1. Ga3AlN4 (space group Pm), C_N, at (0.88, 0, 0.67), Wyckoff 1a: r2SCAN with HSE06 band edges ZPL energy for electron capture by the 0 charge state 2.47 eV, structural relaxation energy after a defect of charge 0 captures an electron 0.36 eV, average phonon energy for electron capture in charge state 0 65 meV, HR factor S, lower limit (e⁻ capture, charge state 0) 5.5, peak photon energy emitted if electron capture by the 0 charge state is radiative 2.12 eV
2. Nb3Fe8Pt (space group P3m1): r2SCAN + spin-orbit coupling spin magnetisation 1.27 T
3. HfZr2NiRu2Al3 (space group Amm2): r²SCAN plasma energy ħω_p 3.26 eV, rms electron group velocity at E_F 3.34 ×10⁵ m/s, figure of merit ρ_0λ 16.7 ×10⁻¹⁶ Ω m², minimum plasma frequency 2.19 eV, maximum plasma frequency 4.71 eV, figure of merit ρλ along the optimal transport axis 8.08 ×10⁻¹⁶ Ω m²
4. HfSnB (space group P-3m1): r²SCAN net magnetic moment μ 0.00 Bohr magnetons per atom
5. Ti4Si3Ge (space group C2/m): GGA-PBEsol lowest zone-centre optic mode frequency (negative when imaginary) 90.53 1/cm
6. Y2HgOsO8 (space group Cmmm): r²SCAN ΔH_f -2.07 eV atom⁻¹
7. GdSH (space group P6_3/mmc): GGA-PBEsol crystallographic density D_x 7.036 g/cc, average nearest-neighbor distance 2.398 Å, lattice parameter along the a axis 3.771 Å, length of lattice vector c 7.296 Å, avg. NN distance at the Gd site (3 neighbors) 2.177 Å
8. SrCaS2 (space group P4/nmm): r2SCAN and r2SCAN+rVV10 electronic dielectric constant 4.44, ionic part of the relative permittivity 6.59, index of refraction (n) 2.11, optical anisotropy Δn 0.002, optical reflectivity at photon energies below E_g 0.127, electronic polarizability α_e 12.8 Å³ per formula unit
9. Na2Ga2S3(131) (space group C2/m): r2SCAN+rVV10 surface energy 0.53 J m-2
10. LuOBr (space group P4/nmm), electrons: HSE06 + spin-orbit coupling Seebeck coefficient at 900 K and a carrier concentration of 1e+18 cm⁻³ -588 μV K⁻¹, Seebeck coefficient at 900 K and a carrier concentration of 1e+19 cm⁻³ -390 μV K⁻¹, Seebeck coefficient at 900 K and a carrier concentration of 1e+20 cm⁻³ -206 μV K⁻¹, Seebeck coefficient at 900 K and a carrier concentration of 1e+21 cm⁻³ -88 μV K⁻¹
11. MgZnPtO4 (space group Imma), holes: r2SCAN + spin-orbit coupling Seebeck coefficient at 600 K and a carrier concentration of 1e+18 cm⁻³ 673 μV K⁻¹, Seebeck coefficient at 600 K and a carrier concentration of 1e+19 cm⁻³ 475 μV K⁻¹, Seebeck coefficient at 600 K and a carrier concentration of 1e+20 cm⁻³ 280 μV K⁻¹, Seebeck coefficient at 600 K and a carrier concentration of 1e+21 cm⁻³ 112 μV K⁻¹
12. K2Bi2SeS3 (space group P1): r2SCAN + spin-orbit coupling valence-band spin splitting 10 meV, coefficient α of the SOC-induced valence-band spin splitting 0.22 eV Å, spin-splitting energy ΔE (CB) 8 meV, conduction band spin splitting parameter α_c 0.29 eV Å
13. CaTiO(PO4) (space group C2/c): r2SCAN+U cell volume per atom 11.8 Å^3/atom
14. HfPN3 (space group C2/c), T = 300 K: r²SCAN median mean free path of heat-carrying phonons 51 nm, median speed of heat-carrying phonons 3.7 km/s, thermal-conductivity-weighted median phonon lifetime 15 ps
15. Ti2Ni2AlBi (space group I-42d): r²SCAN energy above the convex hull 49 meV per atom, energy of cohesion 4.55 eV atom⁻¹, crystallographic density D_x 7.37 g/cc, E_form (SOC) -0.432 eV atom⁻¹
16. Ba2Zn3Al4Sn (space group P-4m2): r²SCAN average interband ε₂ between 800 and 2500 nm 27
17. Zr2Ta3Fe (space group P6_3/mmc): r²SCAN unscreened Drude plasma energy 3.20 eV, lowest of the three principal unscreened plasma energies 3.11 eV, lowest plasmon energy 9.36 eV, quasi-static Q_LSPR (−ε_1/ε_2) at 633 nm 0.13, absorptance averaged over the solar spectrum in the opaque limit 38 %, luminous transmittance T_lum for a 10 nm thin film 18 %
18. SrOs2P2 (space group I4/mmm): r²SCAN absorption cross section per unit volume of a small sphere in water from 400 to 700 nm 16 μm²/μm³, absorption cross section per unit volume of a small sphere in water from 700 to 1350 nm 6.7 μm²/μm³
19. amorphous In2O3, Pt on In's site: HSE (remark: this method missed its lab check; a learned potential made the glass) site-to-site standard deviation of the vertical transition level (0 → +1) relative to the valence band maximum 0.21 eV, site-to-site standard deviation of the vertical transition level (-1 → 0) relative to the valence band maximum 0.35 eV
20. HgMnGa4Se8 (space group C2): r2SCAN+rVV10 energy separation to the next valence band of the same spin 0.00 eV
21. β-AlGaO3/β-Al0.5Ga1.5O3 on β-Ga2O3(010): a dielectric-dependent hybrid + spin-orbit coupling ΔE_c (second layer relative to the first layer) -0.598 eV, theoretical energy gap of the first layer 6.116 eV, theoretical energy gap of the second layer 5.440 eV
22. InGa2Se4 (space group P-42m): r2SCAN+rVV10 unscreened Drude plasma energy 3.34 eV, lowest plasmon energy 1.31 eV, width of the transparent region above the plasmon frequency 0.14 eV, absorptance averaged over the solar spectrum in the opaque limit 68 %, luminous transmittance T_lum for a 10 nm thin film 91 %, width of the energy range where the principal components of Re ε differ in sign 0.00 eV
23. Ag2Cu7(110) (space group I4/mmm), 3.9 Å slab: MEAM (force field) surface energy 1.17 J m-2
24. Fr2Mn3Cl8 (space group C2/m): r2SCAN+U+rVV10 shifted to the HSE06 gap refractive index at 17° from [001] at a wavelength of 589 nm 1.72, index of refraction for b-polarized light (589 nm) 1.72, real part of the refractive index at 589 nm with the electric field 34° off the a axis 1.73